Computed values

| compound | symmetry | functional | remark | result |
|---|---|---|---|---|
| Rb₃KS₂ | P4̄m2 | WC | - | unit cell volume 220.1 Å³; number of atoms in the cell 6 |
| Na₃U₂Sb₃ | P6₃/mcm | PBE | - | cell volume (Z = 2) 461.9 Å³ |
| Mo₈CuAg | P1̄ | PBEsol | - | unit cell volume (10 atoms) 151.9 Å³ |
| InB₂N₃ | R32 | rVV10 | - | unit cell volume (hexagonal axes, 36 atoms) 511.9 Å³ |
| Y₆SiAs₂S₃ | C2/m | r²SCAN | - | cell volume 554.9 Å³; number of atoms in the cell 24; volume per atom 23.12 Å³ |
| SiTe₂ | P2₁/c | r2SCAN+rVV10 | - | cell volume V 813.8 Å³; number of formula units Z 8; volume per atom 33.91 Å³ |
| Li₄BaCaTe₄ | P2/m | HSEsol | - | unit cell volume (10 atoms) 282.1 Å³ |
| CoSnCl₄F₂ | P1̄ | SevenNet-0 (machine-learned potential) | - | unit cell volume (8 atoms) 183.7 Å³ |
| VMoC | Pna2₁ | PBEsol | - | unit cell volume 136.9 Å³; number of formula units Z 4 |
| NiC | Cmcm | PBEsol | - | cell volume V 63.68 Å³; number of atoms in the cell 8 |
| MnSe | P6₃/mmc | BLYP | - | conventional cell volume 82.24 Å³; number of atoms in the cell 4; volume per atom 20.56 Å³ |
| HgZn₃Se₄ | Pmn2₁ | r2SCAN+rVV10 | - | volume of the conventional unit cell 382.2 Å³; number of formula units Z 2 |
| InVNAs | R3m | r²SCAN | doubtful | unit cell volume (hexagonal axes, 12 atoms) 206.9 Å³; volume per atom 17.24 Å³ |
| Y₂PdTe | R3m | HSE06 | - | unit cell volume (hexagonal axes) 327.9 Å³; number of formula units Z 3 |
| NiPdP₄ | P1̄ | r2SCAN+rVV10 | - | volume of the conventional unit cell (6 atoms) 93.60 Å³ |
| CaGeO₃ perovskite | Pnma | r²SCAN | - | unit cell volume 207.2 Å³; number of atoms in the cell 20 |
| Ge₅Sn | Cmmm | MACE-MPA-0 (machine-learned potential) | doubtful: it relaxed to a cell whose proportions differ from the given one's by over 8% | cell volume (Z = 2) 251.3 Å³ |
| Na6SbO5I | F-43m | r²SCAN | - | unit-cell volume 944.8 Å³; number of atoms in the cell 52 |
| α-cristobalite SiO₂ | - | SevenNet-l3i5 (machine-learned potential) | - | unit cell volume (Z = 4) 184.9 Å³ |
| Ta₇W₅ | Cmmm | r²SCAN | - | volume of the conventional unit cell 410.0 Å³; number of atoms in the cell 24 |
| TaNbO₅ | Pmc2₁ | r²SCAN | - | unit cell volume 241.5 Å³; number of formula units Z 2; volume per atom 17.25 Å³ |
| Hf₄O₂N₃ | Cm | PBEsol | - | unit cell volume 215.6 Å³; number of atoms in the cell 18; volume per atom 11.98 Å³ |
| Cs₂LiInF₆ | P3̄m1 | r²SCAN | - | unit-cell volume (10 atoms) 183.7 Å³ |
| BaAgO₂ | Cmmm | SG4 | - | unit cell volume 275.3 Å³; number of formula units Z 4; volume per atom 17.21 Å³ |
| HoB12 | Fm-3m | SevenNet-l3i5 (machine-learned potential) | - | conventional cell volume (52 atoms) 419.5 Å³ |
| W₄Mo | I4/m | r2SCAN+rVV10 | - | volume of the unit cell (10 atoms) 157.4 Å³; volume per atom 15.74 Å³ |
| Cu₄SnAs₄P₆ | R3m | r²SCAN | - | volume of the unit cell (hexagonal axes, 45 atoms) 914.4 Å³ |
| Hg2SeTe | R3m | AM05 | - | unit cell volume (hexagonal axes) 389.1 Å³; number of formula units Z 3; volume per atom 32.43 Å³ |
| AsSb₃Se₄Te₂ | R3m | r2SCAN+rVV10 | - | volume of the unit cell (hexagonal axes, Z = 3) 831.0 Å³ |
| Ag₃Cu₄F₁₂ | C2/m | r2SCAN+U | - | unit cell volume 494.8 Å³; number of formula units Z 2 |
| InGa₂Te₄ | Pm | r2SCAN+D3(BJ) | - | volume of the unit cell (14 atoms) 417.2 Å³ |
| Sc₂InAlN₄ | P4/mmm | PET-OMAD-S (machine-learned potential) | - | unit-cell volume (8 atoms) 87.65 Å³ |